Simulation summary

Na2MgZrSe4 (space group P2/m), under biaxial strain of +0.5% in the (010) plane; HSE12; calculated lowest direct bandgap 1.750 eV
Ni3TeO6 (nickel orthotellurate) (space group R3); r²SCAN+U and HSE06; largest squared electromechanical coupling factor for thickness-shear vibration 1.2 %; maximum clamped-film piezoelectric constant e31,f 0.29 C/m2; max. energy harvesting FoM 1.1 GPa
Sr2Zn6Sn3 (space group P-62m); r2SCAN; plasma frequency 2.89 eV; Fermi velocity vF (rms) 6.13 ×10⁵ m/s; interconnect figure of merit ρλ 37.9 ×10⁻¹⁶ Ω m²; minimum unscreened plasma frequency 2.00 eV; maximum plasma frequency 4.13 eV; ρ0λ along the best axis 19.1 ×10⁻¹⁶ Ω m²
La3AgSiSe7 (space group P6_3); r2SCAN; calculated smallest valence-to-conduction band separation at the same k-point 2.11 eV
Tl2ZnGeCl6 (space group R-3); r²SCAN+rVV10; nearest-neighbour Zn–Cl distance 2.44 Å; nearest-neighbour Ge–Cl distance 2.61 Å; nearest-neighbour Tl–Cl distance 3.23 Å
Na4NiMn3S8 (space group R-3m); r2SCAN; abs(CQ) for Mn 7.80 MHz; highest Mn NQR frequency 2.07 MHz
Sr4Mn3Ge3O15 (space group P6_3/m); r²SCAN+U; nearest-neighbour Ge–O distance 1.75 Å; nearest-neighbour Mn–O distance 1.91 Å; nearest-neighbour Sr–O distance 2.48 Å
LaRuSn3 (space group I4mm); LDA; density of states N(E) averaged over approximately EF ± 0.2 eV 0.435 states/eV per atom
K8Bi2Se (space group Immm); r²SCAN+rVV10 shifted to the HSE06 gap; n∞ 2.54; ion-clamped dielectric constant 6.44; index of refraction at 589 nm 2.93; long-wavelength birefringence 0.021; birefringence value (Δn) at λ = 589 nm 0.119; direct absorption onset at α = 1 μm⁻¹ 0.90 eV
Cs2Hg3I8 (space group Cm), using the r2SCAN-rVV10 relaxed structure; DD-RSH-CAM with spin-orbit coupling; calculated Eg 3.33 eV
CaNi2Pt (space group R-3m); r²SCAN + SOC; magnetic anisotropy constant K 1.28 MJ/m³; spin magnetization 0.19 T
In2Ti2O7 (space group C2/m), interstitial H; DD-RSH-CAM; donor level (0/+1) above Ev 4.84 eV; donor level (0/+1) below Ec 1.30 eV; acceptor level (-1/0) above Ev 6.07 eV; acceptor level (-1/0) below Ec 0.08 eV